Computed values

PBEsol run on InGa3AsP3 (Amm2) finished: unit-cell volume = 352.2 Å³, number of formula units Z = 2
PBEsol run on MgHgSe2 (P3m1) finished: unit-cell volume = 110.3 Å³, number of formula units Z = 1
rev-vdW-DF2 run on ZrSBr (Pmmn) finished: unit-cell volume (6 atoms) = 144.3 Å³
SCAN run on Bi2GaTl (P4/mmm, tetragonal) finished: unit-cell volume (4 atoms) = 115.3 Å³